Q: What does PBE give for D022 TaPd3 (space group I4/mmm)?
A: The volume of the conventional unit cell is 124.5 Å³ and the number of formula units Z is 2.

Task: estimate the r2SCAN result for rhombohedral TiLa2CaO6 (space group R-3).
Answer: cell volume (hexagonal axes) 407.9 Å³ and number of atoms in the cell 30

Q: What does r2SCANh give for monoclinic SnGe23O48 (space group C2)?
A: The unit-cell volume is 1973 Å³ and the number of formula units Z is 2.

Q: What does r2SCAN give for tetragonal Zn2KRb2F7 (space group I4/mmm)?
A: The cell volume V (24 atoms) is 364.3 Å³ and the volume per atom is 15.18 Å³.

Task: estimate the r2SCAN result for rhombohedral RhFe4 (space group R-3m).
Answer: conventional cell volume (hexagonal axes, Z = 3) 186.8 Å³

Q: What does r2SCAN+rVV10 give for Ni2InSb3 (space group P21)?
A: The conventional cell volume is 246.2 Å³ and the number of atoms in the cell is 12.

Q: What does r2SCAN give for NbAl (space group P-6m2)?
A: The conventional cell volume (Z = 1) is 34.35 Å³ and the volume per atom is 17.18 Å³.

Task: estimate the PET-OMat-S (machine-learned potential) result for Pd7Cd (space group Fm-3m).
Answer: volume of the conventional unit cell (32 atoms) 507.0 Å³ and volume per atom 15.84 Å³

Task: estimate the r2SCAN result for triclinic OsBiO4 (space group P-1).
Answer: cell volume V (Z = 4) 309.6 Å³ and volume per atom 12.90 Å³

Q: What does r2SCAN give for cubic PtHf3 (space group Pm-3n)?
A: The cell volume V (8 atoms) is 155.7 Å³ and the volume per atom is 19.46 Å³.

Task: estimate the r2SCAN result for monoclinic InCdNa2O4 (space group P2/m).
Answer: unit cell volume (Z = 1) 100.7 Å³ and volume per atom 12.59 Å³

Q: What does r2SCAN give for orthorhombic Zr4SrN6 (space group Cmcm)?
A: The volume of the conventional unit cell is 590.9 Å³, the number of atoms in the cell is 44 and the volume per atom is 13.43 Å³.

Q: What does PBE0 give for monoclinic Pd2Ba2TeSe (space group C2/m)?
A: The unit cell volume (24 atoms) is 658.7 Å³.

Q: What does r2SCAN give for orthorhombic AlPd (space group Pnma)?
A: The volume of the unit cell is 114.9 Å³ and the number of formula units Z is 4.

Task: estimate the PBEsol result for tetragonal La2CaGeN (space group P4/mmm).
Answer: cell volume 117.5 Å³ and number of atoms in the cell 5

Q: What does PET-OMat-S+D3(BJ) (machine-learned potential) give for rhombohedral SnSi4C5 (space group R3m)?
A: The cell volume (hexagonal axes) is 340.3 Å³ and the number of formula units Z is 3.